Computed values

Compound & Symmetry & Method & Result \\
\hline
ZnCd₂O₃ & Cc & PBEsol & volume of the unit cell 347.4 Å³; number of atoms in the cell 24 \\
Li2CdSiS2Se2 & Pc & r2SCAN & unit cell volume 353.7 Å³; number of atoms in the cell 16 \\
Cs₄CdGe₃Cl₁₂ & R3m & r2SCAN+rVV10 & cell volume V (hexagonal axes, 60 atoms) 1778 Å³ \\
C₂H₆Br₅SeTa & Cmc2₁ & r2SCAN+D3(BJ) & unit cell volume (Z = 4) 1189 Å³ \\
Pb₂CoTeO₆ & P-1 & r2SCAN+U & volume of the conventional unit cell 129.3 Å³; number of formula units Z 1 \\
TaCo₃Zn₂ & Cmmm & r2SCAN & unit-cell volume (Z = 4) 301.0 Å³ \\
W₂MoB₃ & Cmcm & r2SCAN+D4 & cell volume (Z = 4) 246.0 Å³; volume per atom 10.25 Å³ \\
KTaO3 & Cmmm & PBEsol & unit cell volume (Z = 4) 267.0 Å³; volume per atom 13.35 Å³ \\
K2Mn3S4 & C2/m & r2SCAN+rVV10 & cell volume V (Z = 4) 817.9 Å³; volume per atom 22.72 Å³ \\
In₂Ga₂P₃F₃ & R3 & LDA & volume of the conventional unit cell (hexagonal axes) 592.2 Å³; number of atoms in the cell 30; volume per atom 19.74 Å³ \\
ZnO & P42/mnm & PET-OMat-S (machine-learned potential) & volume of the unit cell 103.9 Å³; number of atoms in the cell 8 \\
Mg₂Zn₂S₂SeTe & Pm & PBEsol+D3(BJ) & cell volume V 186.3 Å³; number of atoms in the cell 8 \\